First-principles data

We ran r²SCAN with HSE06 band edges on an O_i center in orthorhombic barium orthosilicate in Pnma (growth conditions giving the lowest defect formation energy) (remark: further charges may be stable) and found that its formation energy with Fermi level in mid gap is 1.78 eV.

When molybdenum tribromide (MoBr3) in P6_3/mcm (calculated at 600 K) is calculated with r²SCAN+U+rVV10, the lattice thermal conductivity (a) is 0.33 W/(m K), the lattice thermal conductivity (b) is 0.33 W/(m K) and the lattice thermal conductivity (c) is 5.0 W/(m K).

When the thallium lanthanum plutonium telluride Tl3La2PuTe6 in C2/m is calculated with r²SCAN+rVV10, the sizes of spin moments (with spin-orbit coupling, Pu) is 4.81 μB.

When MgFe2Al2HfV2O12 in P1 is calculated with r²SCAN+U, the volume is 10 Å³/atom.

When chromium(III) sulfide (Cr2S3) in P2_1/m (calculated at 600 K) is calculated with r²SCAN, the lattice thermal conductivity (a) is 4.0 W/(m K), the lattice thermal conductivity (b) is 9.3 W/(m K) and the lattice thermal conductivity (c) is 4.0 W/(m K).

We ran HSE06+SOC on n-type carriers in barium strontium tin sulfide Ba2SrSnS4 in Imma and found that its Seebeck coefficient at 600 K (doping 1e+18 per cm³) is -536 μV/K, its Seebeck coefficient at 600 K (doping 1e+19 per cm³) is -344 μV/K, its Seebeck coefficient at 600 K (doping 1e+20 per cm³) is -187 μV/K and its Seebeck coefficient at 600 K (doping 1e+21 per cm³) is -79 μV/K.

We ran r²SCAN on Ti6IrS2 in P-62m and found that its formation energy is -0.9 eV/atom.

When Li2Ca5(CO3)6·2H2O in Pc is calculated with HSE06+D3, the computed band gap is 6.7 eV.

We ran r²SCAN+rVV10 on the yttrium manganese phosphide YMn2P2 in I4/mmm and found that its density is 5.60 g/cm³, its energy above competing phases is 154 meV/atom, its cohesive energy is 4.63 eV/atom and its states at Fermi level is 0.52 per eV per atom.

When a (010)-oriented surface of vanadium monoxide (VO) in Pmmn is calculated with r²SCAN+U, the adsorption energy of H2O on a metal or metalloid ion is -0.70 eV, the adsorption energy of NH3 on a metal or metalloid ion is -0.80 eV and the adsorption energy of H2O on a metal or metalloid ion less that of NH3 is 0.10 eV.

We ran r²SCAN with HSE06 band edges on a Cu_Mg center in copper magnesium indium sulfide CuMg2InS4 in I-42m (growth conditions giving the lowest defect formation energy) and found that its formation energy with Fermi level at valence band top (charge -1) is 1.51 eV.

When Hf2Au intermetallic in I4/mmm is calculated with r²SCAN, the plasma energy (a) is 4.1 eV and the plasma energy (c) is 3.2 eV.

We ran HSE on the calcium silver silicide CaAg5Si in P4/mmm (constrained to the CaPd5Si lattice) and found that its computed band gap is 0.0 eV.

We ran r²SCAN+SOC on holes in SrHf(BO3)2 in R-3 and found that its Seebeck coefficient at 600 K (doping 1e+18 per cm³) is 779 μV/K, its Seebeck coefficient at 600 K (doping 1e+19 per cm³) is 580 μV/K, its Seebeck coefficient at 600 K (doping 1e+20 per cm³) is 383 μV/K and its Seebeck coefficient at 600 K (doping 1e+21 per cm³) is 191 μV/K.

We ran r²SCAN on VMnIrNi intermetallic in Pmmm (+2% uniaxial deformation along [100]) (remark: doubtful) and found that its lowest optical phonon at the zone centre (negative if imaginary) is 148.8 cm⁻¹.

When Y2NiZnSi2 in Pmm2 (at 7.5 GPa) is calculated with r²SCAN+rVV10, the volume is 18 Å³/atom.

We ran B3LYP on α-pentatantalum trisilicide in I4/mcm and found that its lattice constant a is 6.570 Å and its lattice constant c is 12.000 Å. Measurements on Ta5Si3 (I4/mcm) find a = 6.516, c = 11.873 Å (α, Cr5B3 type).

When Fm-3m MgO(100) on 6H SiC(10-10) is calculated with r²SCAN+rVV10 with dielectric-dependent hybrid r²SCAN band edges (remark: this method missed its lab check), the valence offset (film less substrate) is -2.49 eV and the conduction offset (film less substrate) is 3.01 eV.

We ran r²SCAN on the barium yttrium silver sulfide BaYAgS3 in Cmcm and found that its electronic permittivity is 5.81, its ionic permittivity is 10.1, its refractive index is 2.41, its birefringence is 0.138, its reflectance below the gap is 0.171 and its electronic polarisability is 21.6 Å³ per formula unit.

When Ag2GeTeO6 in P-31c (calculated at 300 K) is calculated with r²SCAN, the median speed (heat carriers along the worst direction) is 2.6 km/s and the median lifetime (heat carriers along the worst direction) is 4.2 ps.

When NaCu3TiS4 in P-43m is calculated with r²SCAN, the energy above hull is 0.0 meV/atom, the cohesive energy is 4.19 eV/atom and the density is 3.66 g/cm³.

When Cs2UBr6Cl in R-3 is calculated with r²SCAN+U, the effective density of valence states at 300 K is 6.3e+20 per cm³, the distance to the next valence band of its spin is 0.00 eV and the distance to the valence top of the other spin is 0.08 eV.

We ran r²SCAN+rVV10 on Immm V3B4(001) on R-3m NaYS2(0001) (remark: this method failed a lab check: work of separation) and found that its work of separation is 0.370 J/m².

When the cadmium iodide CdI3 in C2 is calculated with r²SCAN+rVV10, the bulk over shear modulus is 2.02, the longitudinal sound speed is 1.84 km/s, the transverse sound speed is 1.00 km/s, the mean sound speed is 1.12 km/s, the Debye temperature is 97 K and the minimum lattice thermal conductivity is 0.18 W/(m K).